First-principles data

PBE0+SOC predicts that NbIrPb [No. 216] has a frequency of the lowest Γ-point optical mode (negative values denote imaginary frequencies) of 162.3 cm⁻¹.
r²SCAN predicts that the (0 1 1) surface plane of Ba3Si2B6O16 [No. 2] (outermost layer a half layer of Ba, subsurface B, from the bulk band edges) has an E_vac − E_VBM of 5.17 eV.
PET-OMat-S (machine-learned potential) gives Ga3Al2N5 [I-4m2] a frequency of the lowest Γ-point optical mode (negative values denote imaginary frequencies) of 135.5 cm⁻¹.
r²SCAN predicts that Hf2MoAl3 [R-3m] has a DOS within ~0.2 eV of EF of 0.598 states/eV per atom, a direction-averaged Drude plasma frequency of 3.881 eV, a basal-plane Drude plasma energy ħω_p of 3.350 eV, an unscreened plasma frequency along c of 4.771 eV, a product of resistivity and electron mean free path, averaged over directions of 14.45 10⁻¹⁶ Ω m² and a ρλ perpendicular to the c-axis of 18.22 10⁻¹⁶ Ω m².
r²SCAN predicts that the (111) surface of Ta3W [Cmmm] (ending in Ta over Ta and Ta) has a work function φ of 4.31 eV.
HSE predicts that Ba3(BO3)2 (barium orthoborate) [No. 12] has a computed direct gap Eg^dir of 4.61 eV and a bandgap calculated with spin–orbit coupling (SOC) of 4.61 eV.
r2SCAN+U predicts that Li4Mn3Fe3Te2O16 [No. 8] has a heat of formation of -1.81 eV per atom.
r2SCAN shifted to the HSE06 gap predicts that AgIrF5 [No. 15] has an index of refraction along b at a wavelength of 589 nm of 2.08, a refractive index at 589 nm nearly normal to the ab plane of 2.45 and a principal refractive index at 589 nm (9° from a) of 3.09.